C₁₈H₁₆FNO₂ [#4] by r²SCAN+rVV10 -> distance to the convex hull 179 meV per atom, cohesive energy per atom 5.14 eV atom⁻¹, mass density 1.38 g/cm^3
C₁₃H₁₅NO₄ [#2] by r²SCAN+rVV10 -> distance to the convex hull 271 meV per atom, cohesive energy per atom 4.79 eV atom⁻¹, mass density 1.43 g/cm^3
BaGaB₄O₈(OH)·H₂O [#2] by DFT-r2SCAN -> distance to the convex hull 1 meV per atom, cohesive energy per atom 5.73 eV atom⁻¹, mass density 3.35 g/cm^3
RbMgAuS₂ [#67] by r²SCAN+rVV10 -> distance to the convex hull 15 meV per atom, cohesive energy per atom 3.70 eV atom⁻¹, mass density 4.92 g/cm^3, formation energy per atom including spin-orbit coupling -1.169 eV atom⁻¹
Ra₂HfSe₄ [#139] by r²SCAN+rVV10 -> distance to the convex hull 0.0 meV per atom, cohesive energy per atom 4.99 eV atom⁻¹, mass density 7.03 g/cm^3, formation energy per atom including spin-orbit coupling -2.007 eV atom⁻¹
Tl₂GaF₅ [#63] by DFT-r2SCAN -> distance to the convex hull 12 meV per atom, cohesive energy per atom 3.88 eV atom⁻¹, mass density 6.30 g/cm^3, formation energy per atom including spin-orbit coupling -2.405 eV atom⁻¹
CdSnP14 [Pnma] by DFT-r2SCAN -> distance to the convex hull 0.0 meV per atom, cohesive energy per atom 3.31 eV atom⁻¹, mass density 3.06 g/cm^3, formation energy per atom including spin-orbit coupling -0.079 eV atom⁻¹
PSe₃Cl [#4] by r²SCAN+rVV10 -> distance to the convex hull 29 meV per atom, cohesive energy per atom 2.82 eV atom⁻¹, mass density 3.43 g/cm^3
LiYI₄ [#12] by r²SCAN+rVV10 -> distance to the convex hull 10 meV per atom, cohesive energy per atom 3.49 eV atom⁻¹, mass density 4.54 g/cm^3, formation energy per atom including spin-orbit coupling -1.510 eV atom⁻¹
Li₂BaHfCl₈ [#12] by r²SCAN+rVV10 -> distance to the convex hull 93 meV per atom, cohesive energy per atom 4.19 eV atom⁻¹, mass density 3.23 g/cm^3, formation energy per atom including spin-orbit coupling -2.299 eV atom⁻¹
(SCl₃)(AsF₆) [#19] by r²SCAN+rVV10 -> distance to the convex hull 0.0 meV per atom, cohesive energy per atom 3.03 eV atom⁻¹, mass density 2.82 g/cm^3
Li4MnNb2WO12 [P1] by r²SCAN+U -> distance to the convex hull 43 meV per atom, mass density 5.32 g/cm^3
Ca₃As₂F [#15] by DFT-r2SCAN -> distance to the convex hull 66 meV per atom, cohesive energy per atom 4.16 eV atom⁻¹, mass density 3.38 g/cm^3
Cs₂Sr₂NpS₆ [#12] by r²SCAN+rVV10 -> distance to the convex hull 81 meV per atom, cohesive energy per atom 4.40 eV atom⁻¹, mass density 3.96 g/cm^3, formation energy per atom including spin-orbit coupling -1.796 eV atom⁻¹
Cs₃Cu₃Ta₂S₈ [#5] by r²SCAN+rVV10 -> distance to the convex hull 6 meV per atom, cohesive energy per atom 4.67 eV atom⁻¹, mass density 4.65 g/cm^3, formation energy per atom including spin-orbit coupling -1.168 eV atom⁻¹
K₂AgPbBr₅ [#36] by r²SCAN+rVV10 -> distance to the convex hull 7 meV per atom, cohesive energy per atom 3.06 eV atom⁻¹, mass density 4.63 g/cm^3, formation energy per atom including spin-orbit coupling -1.298 eV atom⁻¹
MoF3 [R-3c] by r²SCAN+U -> distance to the convex hull 0.0 meV per atom, mass density 4.48 g/cm^3; vs expt.: density 4.64 g/cm³ (VF3 type, rhombohedral, powder, directly observed density, not X-ray)
NaLi(NO3)2 [C2/c] by DFT-r2SCAN -> distance to the convex hull 30 meV per atom, cohesive energy per atom 3.91 eV atom⁻¹, mass density 2.28 g/cm^3
WMo₂Te₄Se₂ [#156] by r²SCAN+rVV10 -> distance to the convex hull 66 meV per atom, cohesive energy per atom 4.32 eV atom⁻¹, mass density 7.81 g/cm^3, formation energy per atom including spin-orbit coupling -0.329 eV atom⁻¹
Sr₃Ti₂VO₈ [#164] by r²SCAN+U -> distance to the convex hull 92 meV per atom, mass density 4.50 g/cm^3
ThPuS₄ [#123] by DFT-r2SCAN -> distance to the convex hull 28 meV per atom, cohesive energy per atom 5.55 eV atom⁻¹, mass density 7.02 g/cm^3, formation energy per atom including spin-orbit coupling -2.054 eV atom⁻¹
YSbF₈ [#11] by DFT-r2SCAN -> distance to the convex hull 0.0 meV per atom, cohesive energy per atom 4.61 eV atom⁻¹, mass density 4.45 g/cm^3, formation energy per atom including spin-orbit coupling -3.232 eV atom⁻¹
RbMgPuCl6 [P-31c] by r²SCAN+rVV10 -> distance to the convex hull 52 meV per atom, cohesive energy per atom 3.93 eV atom⁻¹, mass density 3.35 g/cm^3, formation energy per atom including spin-orbit coupling -2.335 eV atom⁻¹
NaCa₂NpO₆ [#146] by DFT-r2SCAN -> distance to the convex hull 53 meV per atom, cohesive energy per atom 5.55 eV atom⁻¹, mass density 5.02 g/cm^3, formation energy per atom including spin-orbit coupling -2.930 eV atom⁻¹
RaHfSi₃O₉ [#188] by DFT-r2SCAN -> distance to the convex hull 0.0 meV per atom, cohesive energy per atom 6.69 eV atom⁻¹, mass density 5.17 g/cm^3, formation energy per atom including spin-orbit coupling -3.298 eV atom⁻¹
alpha-bismuth(I) bromide by r²SCAN+rVV10 -> distance to the convex hull 13 meV per atom, cohesive energy per atom 2.54 eV atom⁻¹, mass density 6.92 g/cm^3, formation energy per atom including spin-orbit coupling -0.496 eV atom⁻¹
CsZnInCl₄ [#11] by r²SCAN+rVV10 -> distance to the convex hull 3 meV per atom, cohesive energy per atom 3.10 eV atom⁻¹, mass density 3.65 g/cm^3
K₂PdTe₃O₁₂ [#166] by DFT-r2SCAN -> distance to the convex hull 0.0 meV per atom, cohesive energy per atom 3.77 eV atom⁻¹, mass density 4.94 g/cm^3, formation energy per atom including spin-orbit coupling -1.169 eV atom⁻¹
C₉H₁₁ClN₄ [#2] by r²SCAN+rVV10 -> distance to the convex hull 252 meV per atom, cohesive energy per atom 4.68 eV atom⁻¹, mass density 1.44 g/cm^3
SrCaZn [P4/nmm] by DFT-r2SCAN -> distance to the convex hull 27 meV per atom, cohesive energy per atom 1.92 eV atom⁻¹, mass density 3.17 g/cm^3
C12H19NO7 [P21] by r²SCAN+rVV10 -> distance to the convex hull 210 meV per atom, cohesive energy per atom 4.56 eV atom⁻¹, mass density 1.52 g/cm^3
C₃H₃O₂Br [#36] by r²SCAN+rVV10 -> distance to the convex hull 289 meV per atom, cohesive energy per atom 4.55 eV atom⁻¹, mass density 2.41 g/cm^3